Computed values

AgBi2S3Cl [P21/m] was studied in r²SCAN, where its √⟨u²⟩ per Cartesian component for Ag at 0 K equals 0.057 Å, its √⟨u²⟩ per Cartesian component for Bi at 0 K equals 0.039 Å, its √⟨u²⟩ per Cartesian component for S at 0 K equals 0.055 Å and its √⟨u²⟩ per Cartesian component for Cl at 0 K equals 0.063 Å.
MgCdSe2 [Pmc21] was studied in r2SCAN+rVV10, where its √⟨u²⟩ per Cartesian component for Mg at 0 K equals 0.062 Å, its √⟨u²⟩ per Cartesian component for Cd at 0 K equals 0.048 Å and its √⟨u²⟩ per Cartesian component for Se at 0 K equals 0.047 Å.
K3MnH5 [I4/mcm] was studied in r²SCAN, where its √⟨u²⟩ per Cartesian component for K at 0 K equals 0.069 Å, its √⟨u²⟩ per Cartesian component for Mn at 0 K equals 0.058 Å and its √⟨u²⟩ per Cartesian component for H at 0 K equals 0.187 Å.
KAl2Br7 [P21/c] was studied in r2SCAN+rVV10, where its √⟨u²⟩ per Cartesian component for K at 0 K equals 0.079 Å, its √⟨u²⟩ per Cartesian component for Al at 0 K equals 0.058 Å and its √⟨u²⟩ per Cartesian component for Br at 0 K equals 0.061 Å.
MgPtF6 [R-3] was studied in r²SCAN, where its √⟨u²⟩ per Cartesian component for Mg at 0 K equals 0.051 Å, its √⟨u²⟩ per Cartesian component for Pt at 0 K equals 0.029 Å and its √⟨u²⟩ per Cartesian component for F at 0 K equals 0.062 Å.
NH4V(NH3)O(PO4) [P21] was studied in r2SCAN+U+rVV10, where its √⟨u²⟩ per Cartesian component for V at 0 K equals 0.044 Å, its √⟨u²⟩ per Cartesian component for P at 0 K equals 0.043 Å, its √⟨u²⟩ per Cartesian component for O at 0 K equals 0.064 Å, its √⟨u²⟩ per Cartesian component for N at 0 K equals 0.069 Å and its √⟨u²⟩ per Cartesian component for H at 0 K equals 0.144 Å.